Computed values

r2SCAN+rVV10 predicts that C10H6Cu2N4 (C2/c) has a m_e* of 4.40 mₑ.

r2SCAN+rVV10 gives GaInTl2Se4 (I-4) a m_e* of 0.58 mₑ.

r2SCAN+U gives V4O7F5 (P1) a m_e* of 2.10 mₑ.

HSE06 predicts that an atomically thin sheet of Pb4Se3Te (remark: doubtful) has a m_e* of 0.14 mₑ.

LDA predicts that K2SI3Br3 (Fmm2) (remark: doubtful: the gap is so narrow that the bands may be inverted) has a m_e* of 0.17 mₑ.

r2SCAN+rVV10 gives CdCaSbI (R-3m) a m_e* of 0.17 mₑ.